compound & symmetry & case & observed & functional & remark & result \\
\hline
barium zinc tantalate & P$\bar{3}$m1 & - & - & r2SCAN & - & in-plane electron effective mass m*$_{ab}$ 0.89 m0; electron m* (∥ c) 1.6 m0 \\
ZrS2 & P63mc & - & ZrS2 (P-3m1): refractive index = 3.14 (in the basal plane), refractive index = 1.74 (along c) & r2SCAN+rVV10 shifted to the HSE06 gap & - & RI at 589 nm (polarization ⊥ c) 3.42; n$_c$(589 nm) 2.78 \\
Sm$_2$CuAs$_3$O & Pnma & - & - & r2SCAN & - & bulk modulus B$_0$ 91 GPa \\
CdCN2 & R-3m & Mg on Cd's site, in equilibrium with the phases into which the crystal would decompose & - & r2SCAN with HSE06 band edges & further charges may be stable & E$_{form}$ at the VBM (q = 0) 0.00 eV \\
NpIBr6 & C2/m & - & - & r2SCAN+rVV10 & - & m$_h$ at 8° to [001] 4.9 m0; hole eff. mass (b direction) 5.4 m0; m$_h$* (8° from a*) 31 m0 \\
ZnCoRhO$_4$ & Imma & - & - & r2SCAN+U & - & heat of formation -1.33 eV atom⁻¹ \\
Hf2InB2 & Cmmm & - & - & r2SCAN & - & principal EFG component V$_{zz}$ at the Hf site 14.2 ×10²¹ V/m²; EFG asymmetry (Hf) 0.57; absolute value of eQV_zz/h at the hafnium nucleus 1155 MHz; highest NQR transition frequency for Hf 239 MHz; principal EFG component V$_{zz}$ at the In site -4.59 ×10²¹ V/m²; EFG asymmetry (In) 0.52 \\
tetragonal Y$_2$BiO$_2$(103)/rhombohedral BaTiO$_3$(11$\bar{2}$0) & - & - & - & r2SCAN+rVV10 & - & minimum distance across the interface d$_{min}$ 2.03 Å; interfacial dipole shift -0.00309 eV \\